Calculated properties

Crystal & Symmetry & Case & Theory & Remark & Result & experiment \\
\hline
triclinic RuCaSr₃N₄ & P1, No. 1 & - & PBEsol & - & volume 17.3 Å³/atom & - \\
hexagonal AlPtSc & P6̄2m, No. 189 & fixed ScPtGa cell & HISS+SOC & - & calculated band gap 0.00 eV & - \\
orthorhombic PbCdGeO₄ & Pmc2₁, No. 26 & (100) in-plane biaxial strain of -0.8% & r2SCAN & - & longest distance from Ge to its first shell of neighbours 2.024 Å; strain normal to the (100) plane 0.585 % & - \\
tetragonal In₄Pt₃PdSr₂ & P4̄m2, No. 115 & - & r2SCAN & - & permittivity at 633 nm (ε1) -9.3; permittivity at 633 nm (ε2) 13 & - \\
triclinic C₁₁H₁₄BrNO₂ & P1̄, No. 2 & - & r2SCAN+rVV10 shifted to the HSE06 gap & - & onset of direct absorption at 1 per μm 4.70 eV; calculated onset above band gap 0.00 eV; onset of direct absorption at 10 per μm 4.74 eV; direct absorption at 589 nm 0.00 per μm; efficiency of an ideal solar cell 0.5 μm thick by direct absorption 0.0 % & - \\
trigonal V₆Ge₂P & P31m, No. 157 & - & OFR2 & - & density of states within about 0.4 eV of the Fermi level 0.877 states/eV per atom & - \\
orthorhombic AlHf₇C₂N₂ & Pmm2, No. 25 & - & BEEF-vdW & - & volume 15.5 Å³/atom & - \\
tetragonal Ir₃MoTi₄ & I4/mmm, No. 139 & - & rev-vdW-DF2 & - & volume 14.9 Å³/atom & - \\
TlInSe2 & R3m & - & HSE06+D3 & - & calculated least direct gap 1.27 eV; density 7.71 g/cm³ & TlInSe2 (TlSe type, I4/mcm): smallest direct gap 1.36 eV (single crystal, forbidden direct transition fit, optical absorption); TlInSe2 (tetragonal, I4/mcm): density 7.18 g/cm³ (single crystal, 293 K) \\
amorphous In₀.₈₅Sn₀.₁₅O₁.₅₇ & - & - & r2SCAN+rVV10 & a learned potential made the glass & density 6.94 g/cm³ & - \\
orthorhombic In₂AgLa & Cmcm, No. 63 & - & r2SCAN & - & colour CIELAB (L*) 74; colour CIELAB (a*) 6; colour CIELAB (b*) -2; colour CIELAB (C*) 7 & - \\
tetragonal Al₂Pd₉Ta & P4/mmm, No. 123 & - & r2SCAN & - & volume 14.8 Å³/atom & - \\